Simulation summary

Hf2MoPd(110) surface (Fm-3m), thickness t = 4.6 Å / PBEsol+DMFT / electronic heat capacity coefficient γ: 7.184 mJ/(mol K²)
Nb2SiC (P63/mmc) / PBEsol+DMFT / electronic heat capacity coefficient γ: 3.272 mJ/(mol K²)
ScRhSn (Pnma) / PBEsol+DMFT / electronic heat capacity coefficient γ: 2.442 mJ/(mol K²)
hexagonal NiSe (P63/mmc) / PBEsol+DMFT / electronic heat capacity coefficient γ: 4.086 mJ/(mol K²)
VRu3, (111) film, ~9 Å thick, outermost Ru replaced by Ir / PBEsol+DMFT / electronic heat capacity coefficient γ: 11.528 mJ/(mol K²)
Ti2InN (R3m) / PBEsol+DMFT / electronic heat capacity coefficient γ: 6.488 mJ/(mol K²)
LaNiAl (C2/m) / PBEsol+DMFT / electronic heat capacity coefficient γ: 3.399 mJ/(mol K²) [expt.: LaNiAl (phase not stated): Sommerfeld coefficient 1.899 mJ/(mol K²) (heat capacity)]
FeSi-type CrGe, P = 9 GPa / PBEsol+DMFT / electronic heat capacity coefficient γ: 10.966 mJ/(mol K²)